Simulation summary

Task: estimate the r2SCAN meta-GGA result for SrAg2GeSeS3 (P1).
Answer: main Raman peak position 361 cm^-1, percent area of the most intense Raman band 26, absolute Raman scattering efficiency of the strongest line 1800 ×10⁻⁹ per cm per sr, sum of the scattering efficiencies of all Raman lines 7000 ×10⁻⁹ per cm per sr and ⟨ε∞⟩ 6.34